Simulation summary

compound & space group & functional & result \\
\hline
orthorhombic La$_3$P$_2$S & Immm, no. 71 & r2SCAN+rVV10 & unscreened plasma energy of the conduction electrons 3.80 eV; smallest principal Drude plasma energy ħω_p 3.74 eV; position of the lowest plasmon resonance 1.28 eV; optical transparency window width ΔE above the plasmon 0.46 eV; opaque-surface solar absorptance α$_{sol}$ 63 %; visible light transmission (VLT) through a 10 nm film 57 % \\
monoclinic MgPd$_5$ & C2/m, no. 12 & DFT (r2SCAN) & unscreened plasma energy of the conduction electrons 4.75 eV; smallest principal Drude plasma energy ħω_p 4.19 eV; localised surface plasmon Q factor (−ε$_1$/ε$_2$) for 633 nm light 0.55; opaque-surface solar absorptance α$_{sol}$ 32 %; visible light transmission (VLT) through a 10 nm film 26 %; hyperbolic spectral bandwidth Δ(ħω) 0.00 eV \\